DFT results

Formula  Symmetry  Theory  Result
hexagonal Ge2Mn6Sn4Y  P6/mmm  DFT-PBE  unit cell volume (13 atoms) 214.8 Å³; volume per atom 16.52 Å³
Sr4CaSnS6  C2/m  DFT (LDA)  unit cell volume 596.1 Å³; number of atoms in the cell 24